Simulation summary

Cu$_2$ZnSiO$_4$ (C2/c) by r²SCAN -> total magnetic moment per atom 0.00 μB/atom
LiNbO3-type LiUO$_3$ by r2SCAN+U -> total magnetic moment per atom 0.00 μB/atom
HfMnCo$_2$ (Fm$\bar{3}$m) by r²SCAN -> total magnetic moment per atom 1.28 μB/atom
K$_2$TiWO$_6$ (Fm$\bar{3}$m) by r2SCAN+rVV10 -> total magnetic moment per atom 0.00 μB/atom